{"compound": "NH4VP2O7", "space_group": "P21/c", "method": "r2SCAN+U", "unit cell volume [Å³]": 602.4, "number of formula units Z": 4}
{"compound": "Ti3NiTe6", "space_group": "R-3", "method": "DFT (LDA)", "volume of the conventional unit cell (hexagonal axes, Z = 3) [Å³]": 677.2}